Computed values

1. MgVB14 [Imma]: DFT-r2SCAN elastic constant C44 146 GPa, elastic constant C55 231 GPa, elastic constant C66 179 GPa